HSE12s predicts that Fe3 Hf4 Rh1 [P4/mmm, #123] (remark: doubtful) has a unit cell volume (8 atoms) of 142.0 Å³. r2SCAN+rVV10 gives O7 Sr9 [P-6m2, #187] a unit cell volume (Z = 1) of 326.4 Å³. BEEF-vdW predicts that Cu1 Mo1 Ni1 Ti3 [I4/mmm, #139] has a unit cell volume (Z = 4) of 356.5 Å³ and a volume per atom of 14.85 Å³. MACE-MPA-0 (machine-learned potential) predicts that In4AsPSb2 [I-4] has a unit cell volume (16 atoms) of 507.6 Å³. GGA-PBEsol gives MgZnSnGeO6 [R3] a unit cell volume (hexagonal axes, 30 atoms) of 319.5 Å³ and a volume per atom of 10.65 Å³. r²SCAN gives C2 K2 O4 [Pbam, #55] a unit cell volume of 226.9 Å³, a number of atoms in the cell of 16 and a volume per atom of 14.18 Å³. vdW-DF-cx gives Rh1 Sr3 [C2/m, #12] a unit cell volume of 637.9 Å³, a number of formula units Z of 4 and a volume per atom of 39.87 Å³. r²SCAN gives Al1 Cu1 Hg2 Te4 [I-42m, #121] a unit cell volume (Z = 2) of 498.1 Å³. AM05 gives Ta2V3Rh [R-3m] a unit cell volume (hexagonal axes, 18 atoms) of 263.9 Å³. r2SCAN+rVV10 gives Nd2 Rb3 S6 Tb1 [C2/m, #12] a unit cell volume of 681.8 Å³, a number of formula units Z of 2 and a volume per atom of 28.41 Å³. MACE-MPA-0 (machine-learned potential) gives SrRuAlO6 [P312] a unit cell volume of 123.0 Å³ and a number of formula units Z of 1. r²SCAN predicts that Bi2 F8 K1 Rb1 [C2/m, #12] (remark: doubtful: two programs disagree under PBEsol) has a unit cell volume of 424.7 Å³ and a number of formula units Z of 2.